According to DFT (r2SCAN), epsilon-Ti2N in P42/mnm has a volume of the conventional unit cell (Z = 2) of 73.97 Å³ and a volume per atom of 12.33 Å³.
At the HISS level, Sc2Mn2PbSi in Imma, No. 74 shows a volume of the conventional unit cell (24 atoms) of 484.2 Å³ and a volume per atom of 20.18 Å³.
According to DFT-PBEsol, Zn2As2O7 in P-1 has a volume of the conventional unit cell (Z = 2) of 264.1 Å³ and a volume per atom of 12.00 Å³.
At the DFT (r2SCAN) level, Ca2SiO4 in P63mc, No. 186 shows a volume of the conventional unit cell of 193.4 Å³ and a number of atoms in the cell of 14.
At the DFT (r2SCAN) level, ThAuSn in P63/mmc, No. 194 shows a volume of the conventional unit cell (6 atoms) of 152.2 Å³.
According to r2SCAN+U, NaBaNpCl6 in P-31c has a volume of the conventional unit cell of 586.4 Å³ and a number of formula units Z of 2.
At the DFT (r2SCAN) level, PbMg6O8 in Cmmm, No. 65 shows a volume of the conventional unit cell (Z = 2) of 319.8 Å³.
According to r2SCAN+rVV10, WCu3As4 in P63/mmc, No. 194 has a volume of the conventional unit cell (Z = 4) of 538.2 Å³.
According to MACE-MPA-0 (machine-learned potential), RhCo4 in I4/mmm, No. 139 has a volume of the conventional unit cell of 117.2 Å³ and a number of formula units Z of 2.
According to DFT (r2SCAN), Rh4PtGa in Cmmm, No. 65 has a volume of the conventional unit cell of 168.4 Å³ and a number of formula units Z of 2.
According to DFT-PBEsol, Ba4InSbO8 in Cmmm, No. 65 has a volume of the conventional unit cell (Z = 2) of 457.0 Å³.
At the PET-MAD-S 1.6+D3(BJ) (machine-learned potential) level, ordered Hf0.25Zr0.5Ti0.25S2 in P2, No. 3 shows a volume of the conventional unit cell (12 atoms) of 260.3 Å³.
According to hybrid DFT (HSE06), Pb2CuSi2O7Cl in P4bm, No. 100 has a volume of the conventional unit cell of 379.9 Å³ and a number of atoms in the cell of 26.
According to DFT (r2SCAN), Cr2InSi in Amm2, No. 38 has a volume of the conventional unit cell (24 atoms) of 438.0 Å³.
At the DFT (LDA) level, InGa2PSbAs in P1 shows a volume of the conventional unit cell of 148.6 Å³ and a number of formula units Z of 1.
At the HISS level, CsNaPdO2 in C2/m, No. 12 shows a volume of the conventional unit cell (20 atoms) of 384.9 Å³.
At the DFT-PBEsol level, Sr3TiAl2O9 in P-3m1, No. 164 shows a volume of the conventional unit cell (15 atoms) of 167.6 Å³.
At the rev-vdW-DF2 level, IF3 in Cmc21 shows a volume of the conventional unit cell of 276.7 Å³, a number of atoms in the cell of 16 and a volume per atom of 17.29 Å³.
According to r2SCAN+rVV10, KLaThTe4 in I212121, No. 24 has a volume of the conventional unit cell (Z = 4) of 913.4 Å³.
At the r2SCAN+rVV10 level, Rb2HgPdCl6 in I4/mmm, No. 139 shows a volume of the conventional unit cell (20 atoms) of 556.8 Å³.
At the DFT-PBEsol level, Cu3Al3SeS5 in P31m, No. 157 shows a volume of the conventional unit cell of 224.8 Å³ and a number of atoms in the cell of 12.
At the MACE-MPA-0 (machine-learned potential) level, ordered In0.5Al0.5P0.5As0.5 in R3m, No. 160 shows a volume of the conventional unit cell (hexagonal axes, 12 atoms) of 296.9 Å³ and a volume per atom of 24.74 Å³.
At the hybrid DFT (HSE06) level, Ge5P6 in C2/m shows a volume of the conventional unit cell of 2273 Å³ and a number of formula units Z of 8.
At the hybrid DFT (HSE06) level, In3CuAl3Ge2 in P-62m, No. 189 shows a volume of the conventional unit cell of 175.7 Å³ and a number of atoms in the cell of 9.
According to DFT (r2SCAN), BaLaS2Cl in P4/nmm, No. 129 has a volume of the conventional unit cell of 294.5 Å³ and a number of atoms in the cell of 10.
At the DFT-PBEsol level, δ-NaAsSe2 shows a volume of the conventional unit cell of 1635 Å³, a number of formula units Z of 16 and a volume per atom of 25.55 Å³.
At the DFT (LDA) level, YSCl in Pmmn, No. 59 shows a volume of the conventional unit cell of 146.5 Å³ and a number of atoms in the cell of 6.
At the PET-OMAD-S (machine-learned potential) level, B5N4P in I-4, No. 82 shows a volume of the conventional unit cell (Z = 2) of 139.1 Å³ and a volume per atom of 6.953 Å³.
At the revTPSS level, VRu in P4/mmm, No. 123 shows a volume of the conventional unit cell of 26.37 Å³, a number of formula units Z of 1 and a volume per atom of 13.18 Å³.
According to DFT (r2SCAN), NiHf11O24 in P1, No. 1 has a volume of the conventional unit cell of 409.3 Å³ and a number of formula units Z of 1.
At the DFT (r2SCAN) level, SrTiTaIr2 in I-4m2, No. 119 shows a volume of the conventional unit cell (10 atoms) of 207.3 Å³.
According to DFT (r2SCAN), ZrNbN2 in Pbcm, No. 57 has a volume of the conventional unit cell (Z = 4) of 181.1 Å³.